Computed values

YSiGe (P63/mmc) | r²SCAN+SOC | unit cell volume (Z = 2): 122.2 Å³
Ta$_{2}$W$_{2}$Ru (I4/mmm) | vdW-DF3-opt2 | unit cell volume (Z = 2): 161.4 Å³